Crystal; Space group; Method; Result
Ca5In2; Ibam; r2SCAN meta-GGA; resistivity times mean free path along worst axis 213 ×10⁻¹⁶ Ω m²
LaScMgZn; P4mm; r2SCAN meta-GGA; "resistivity times mean free path along worst axis 23.8 ×10⁻¹⁶ Ω m²; spin polarisation of current -34 %"
BaNi; P6_3/mmc; r²SCAN+rVV10; resistivity times mean free path along worst axis 63.7 ×10⁻¹⁶ Ω m²
ZrTiAs; I4/mmm; r2SCAN meta-GGA; resistivity times mean free path along worst axis 56.9 ×10⁻¹⁶ Ω m²
BaPtGe3; I4mm; r2SCAN meta-GGA; resistivity times mean free path along worst axis 21.9 ×10⁻¹⁶ Ω m²
Y4ZrCo5; P4/mmm; r2SCAN meta-GGA; resistivity times mean free path along worst axis 52.9 ×10⁻¹⁶ Ω m²
Y2Fe2B2CN; P4mm; r2SCAN meta-GGA; resistivity times mean free path along worst axis 125 ×10⁻¹⁶ Ω m²
ordered ScPtIn0.5Ga1.5; Cm; r2SCAN meta-GGA; resistivity times mean free path along worst axis 25.3 ×10⁻¹⁶ Ω m²